DFT results

crystal  space group  functional  result
NbSe2(0001)/Sb2TeSe2(0001)  -  r²SCAN+rVV10  shortest nearest-neighbor distance across the interface 3.52 Å; interface dipole 1.07 eV
Ag4GeTe3  Cc  HSE  computed band gap 0.58 eV
Ac2O2(CO3)  Cmcm  r²SCAN  computed band gap 4.30 eV
octalithium silicate  P63cm  r²SCAN  effective mass of electrons 0.66 m0